1. tetragonal BaRhCoSb2 (I-4m2, tetragonal): r²SCAN formation energy from the elements -0.6 eV atom⁻¹
2. CuTi3Sn2(PO4)6 (P1): r²SCAN+U formation energy from the elements -2.5 eV atom⁻¹
3. Sc4RhPd2Ag (R-3m): r²SCAN formation energy from the elements -0.8 eV atom⁻¹
4. tetragonal ordered Hg0.4Cd0.4Zn0.2Te (I-4m2, tetragonal): r²SCAN formation energy from the elements -0.4 eV atom⁻¹